GGA-PBEsol gives HfTe (space group I41md, #109) a conventional cell volume of 182.0 Å³, a number of formula units Z of 4 and a volume per atom of 22.74 Å³.
r²SCAN gives RbSrAs (space group P4/nmm) a cell volume V of 238.0 Å³ and a number of atoms in the cell of 6.
r²SCAN predicts that ZrScAu2 (space group P4mm, #99) has a cell volume V of 79.59 Å³ and a number of formula units Z of 1.
r²SCAN gives NaPdGe (space group I-42m, #121) a unit cell volume (24 atoms) of 477.4 Å³.
GGA-PBEsol gives TiAlO3 (space group Pnma, #62) a cell volume of 179.3 Å³ and a number of atoms in the cell of 20.
MACE-MPA-0 (machine-learned potential) gives La3In4Ge2 (space group C2/m, #12) a volume of the unit cell of 506.7 Å³ and a number of formula units Z of 2.
r²SCAN predicts that Rb2B10O14(OH)4·H2O (space group P-1, #2) has a conventional cell volume (74 atoms) of 798.5 Å³.
MACE-MPA-0 (machine-learned potential) gives ScHfPd6 (space group P4/mmm) a unit-cell volume of 130.0 Å³ and a number of formula units Z of 1.